| Formula | Space group | Case | Theory | Remark | Result |
|---|---|---|---|---|---|
| strontium cyanate (SrC2O2N2) | R3c | V_O center, site 18b at 0.17 0.42 0.54 | hybrid DFT (HSE06) | further charges may be stable | ε(+2/+1) − E_v 0.47 eV; E_c − ε(+2/+1) 4.91 eV; ε(+1/0) − E_v 2.05 eV; E_c − ε(+1/0) 3.33 eV; ε(0/-2) − E_v 5.01 eV; E_c − ε(0/-2) 0.37 eV |
| Bi3InS6 | R3m | V_Bi center, site 3a at 0 0 0 | r2SCAN+rVV10 with HSE06 band edges | - | ε(+3/-3) − E_v 0.72 eV; E_c − ε(+3/-3) 0.73 eV |